First-principles data

Ag2GaBSe4 in I-4, positive charge carriers (holes)
functional: r2SCAN with spin–orbit coupling
Seebeck coefficient α for a doping density of 1e+18/cm³ at 300 K: 617 uV/K
Seebeck coefficient α for a doping density of 1e+19/cm³ at 300 K: 421 uV/K
Seebeck coefficient α for a doping density of 1e+20/cm³ at 300 K: 238 uV/K
Seebeck coefficient α for a doping density of 1e+21/cm³ at 300 K: 99 uV/K

M-niobium pentoxide in I4/mmm, n-type carriers
functional: HSE06 with spin–orbit coupling
Seebeck coefficient α for a doping density of 1e+18/cm³ at 300 K: -416 uV/K
Seebeck coefficient α for a doping density of 1e+19/cm³ at 300 K: -224 uV/K
Seebeck coefficient α for a doping density of 1e+20/cm³ at 300 K: -72 uV/K

CoInTeO6 in P312, positive charge carriers (holes)
functional: r2SCAN+U with spin–orbit coupling
Seebeck coefficient α for a doping density of 1e+18/cm³ at 300 K: 718 uV/K
Seebeck coefficient α for a doping density of 1e+19/cm³ at 300 K: 520 uV/K
Seebeck coefficient α for a doping density of 1e+20/cm³ at 300 K: 325 uV/K
Seebeck coefficient α for a doping density of 1e+21/cm³ at 300 K: 155 uV/K

AgCuIn2Se4 in I-4, n-type carriers
functional: r2SCAN with spin–orbit coupling
remark: The undoped crystal's own electrons and holes change the coefficient by 10 μV/K or more up to 10¹⁸ per cm³ at 600 K and up to 10¹⁹ at 900 K, and the second set's often at heavier doping and lower temperature too. Those values hang on the gap, and on giving electrons and holes the same relaxation time. r2SCAN usually makes a gap too narrow. HSE06 gives these bands a gap of 0.77 eV
Seebeck coefficient α for a doping density of 1e+18/cm³ at 300 K: -113 uV/K
Seebeck coefficient α for a doping density of 1e+19/cm³ at 300 K: -47 uV/K

YPt2B in P6222, electrons
functional: r2SCAN with spin–orbit coupling
remark: The undoped crystal's own electrons and holes change the coefficient by 10 μV/K or more up to 10²⁰ per cm³ at 300 K, up to 10²¹ at 600 K and up to 10²¹ at 900 K, and the second set's often at heavier doping and lower temperature too. Those values hang on the overlap, and on giving electrons and holes the same relaxation time. r2SCAN can close a real gap. HSE06 gives these bands no gap
Seebeck coefficient α for a doping density of 1e+18/cm³ at 300 K: -9 uV/K
Seebeck coefficient α for a doping density of 1e+19/cm³ at 300 K: -9 uV/K
Seebeck coefficient α for a doping density of 1e+20/cm³ at 300 K: -11 uV/K
Seebeck coefficient α for a doping density of 1e+21/cm³ at 300 K: -27 uV/K

RbYS2 in R-3m, positive charge carriers (holes)
functional: r2SCAN with spin–orbit coupling
Seebeck coefficient α for a doping density of 1e+18/cm³ at 300 K: 530 uV/K
Seebeck coefficient α for a doping density of 1e+19/cm³ at 300 K: 337 uV/K
Seebeck coefficient α for a doping density of 1e+20/cm³ at 300 K: 174 uV/K
Seebeck coefficient α for a doping density of 1e+21/cm³ at 300 K: 49 uV/K

bismuth disulfide (BiS2) in P2_1, positive charge carriers (holes)
functional: r2SCAN with spin–orbit coupling
remark: The undoped crystal's own electrons and holes change the coefficient by 10 μV/K or more up to 10¹⁸ per cm³ at 600 K and up to 10¹⁹ at 900 K, and the second set's often at heavier doping and lower temperature too. Those values, of which some even have their sign reversed, hang on the gap, and on giving electrons and holes the same relaxation time. r2SCAN usually makes a gap too narrow. HSE06 gives these bands a gap of 0.96 eV
Seebeck coefficient α for a doping density of 1e+18/cm³ at 300 K: 588 uV/K
Seebeck coefficient α for a doping density of 1e+19/cm³ at 300 K: 393 uV/K
Seebeck coefficient α for a doping density of 1e+20/cm³ at 300 K: 216 uV/K
Seebeck coefficient α for a doping density of 1e+21/cm³ at 300 K: 72 uV/K

BaH2TeO2F4 in Pmn21, holes
functional: r2SCAN with spin–orbit coupling
remark: The holes are so heavy that they may hop rather than move in bands, which the calculation assumes
Seebeck coefficient α for a doping density of 1e+18/cm³ at 300 K: 837 uV/K
Seebeck coefficient α for a doping density of 1e+19/cm³ at 300 K: 638 uV/K
Seebeck coefficient α for a doping density of 1e+20/cm³ at 300 K: 440 uV/K
Seebeck coefficient α for a doping density of 1e+21/cm³ at 300 K: 242 uV/K